GaAlF6 in R-3, No. 148, at a temperature of 300 K by r²SCAN → κ_lat 12 W/m-K, lattice thermal conductivity without isotope scattering 12 W/m-K, lattice thermal conductivity of a polycrystal with 100 nm grains 9.0 W/m-K, phononic thermal diffusivity 4.3 mm²/s, isochoric volumetric heat capacity 2.90 MJ/(m³ K), heat-capacity-weighted anharmonic linewidth (% of frequency) 1.5
Ba2CdAsP in Cmc21 by r2SCAN+rVV10 → V_zz(Cd) -6.38 ×10²¹ V/m², cadmium electric field gradient (EFG) asymmetry parameter 0.71, V_zz(As) 14.6 ×10²¹ V/m², arsenic electric field gradient (EFG) asymmetry parameter 0.96, As quadrupolar coupling constant C_Q (absolute value) 110 MHz, highest zero-field quadrupole resonance frequency of the As nuclei 62.6 MHz
Nb3V in Cmcm, No. 63 by r²SCAN → mean atoms-in-molecules (AIM) charge on Nb -0.05 e, mean atoms-in-molecules (AIM) charge on V 0.16 e
CuGeO3 in P21/c, No. 14 by HSE → ε_inf 4.11, index of refraction (n) 2.03, refractive index anisotropy (Δn) 0.103, reflectance R (hν < E_g) 0.115, high-frequency polarizability α_∞ 6.20 Å³ per formula unit; vs measured: CuGeO3 (Pmma): electronic permittivity = 3 (along y, axis labelled y in source)
CaMgSe2 in R-3m, No. 166 by r²SCAN → effective mass of electrons 0.45 m0
monoclinic SiAs in C2/m by r2SCAN+rVV10 → C44 27.9 GPa, C55 21.1 GPa, C66 25.4 GPa, C15 12.4 GPa, C25 7.4 GPa, C35 23.6 GPa
Ti2Fe5SiB2 in P4/mbm, No. 127 by r²SCAN → density of electronic states at ε_F 0.32 per eV per atom
Y(BH4)3 in Fm-3c, Be on B's site, in equilibrium with the phases into which the crystal would decompose by r2SCAN with HSE06 band edges → E_form (E_F at midgap) 1.21 eV